crystal  space group  case  theory  result  observed
In3PAsSb  C222  -  HSE06  calculated minimum vertical band gap 0.376 eV; harmonic mean of the directional hole effective masses 0.074 m0  -
chalcopyrite CuGaTe2  I-42d  -1.5% uniaxial strain along [100]  PBE0  calculated minimum vertical band gap 1.905 eV  unstrained CuGaTe2 (chalcopyrite, I-42d): band gap 1.23 eV